DFT results

CoFe (Imma, #74)
functional: DFT-PBE
unit cell volume (8 atoms): 91.75 Å³
volume per atom: 11.47 Å³